Calculated properties

formula  symmetry  functional  result
rhombohedral NaTaF6  R-3m, No. 166  r²SCAN  unit cell volume (hexagonal axes, 24 atoms) 380.6 Å³; volume per atom 15.86 Å³
Ni5Te  P-62m  r²SCAN  volume of the conventional unit cell 71.52 Å³; number of formula units Z 1
marcasite FeTe2  Pnnm, No. 58  HSE  conventional cell volume (Z = 2) 127.2 Å³
orthorhombic La11In20SbO48  F222, No. 22  HSE  cell volume 4736 Å³; number of atoms in the cell 320
rhombohedral Al4Ga2SbAs5  R3, No. 146  r²SCAN  unit cell volume (hexagonal axes) 858.8 Å³; number of formula units Z 3; volume per atom 23.86 Å³
rhombohedral PbSiGe2  R3m, No. 160  PET-MAD-S 1.6 (machine-learned potential)  cell volume (hexagonal axes) 317.5 Å³; number of formula units Z 3; volume per atom 26.46 Å³
hexagonal TiFeSi  P-62m, No. 189  r2SCAN+rVV10  unit cell volume (9 atoms) 117.7 Å³; volume per atom 13.08 Å³
rhombohedral Sr3CdPtO6  R-3c, No. 167  r²SCAN  volume of the unit cell (hexagonal axes) 939.2 Å³; number of formula units Z 6
BaGe2  P-3m1  r²SCAN  unit-cell volume 83.73 Å³; number of atoms in the cell 3
orthorhombic BaAu2GeSe4  C222_1, No. 20  r2SCAN+rVV10  volume of the conventional unit cell (Z = 4) 864.0 Å³
trigonal NaLiNb2Te4  P-3m1, No. 164  r2SCAN+rVV10  conventional cell volume 190.9 Å³; number of atoms in the cell 8
orthorhombic BaAgCuSe2  Cmme, No. 67  DFT-LDA  cell volume 453.6 Å³; number of atoms in the cell 20; volume per atom 22.68 Å³
hexagonal Li6AsSb  P-6m2, No. 187  HSE12s  unit cell volume 140.8 Å³; number of formula units Z 1
rocksalt MgS  -  r²SCAN  unit-cell volume (8 atoms) 140.9 Å³
Na2VS2F  P-3m1  r2SCAN+rVV10  cell volume 95.58 Å³; number of formula units Z 1
cubic K2TlIn  F-43m, No. 216  PET-OMat-S (machine-learned potential)  unit cell volume (Z = 4) 558.0 Å³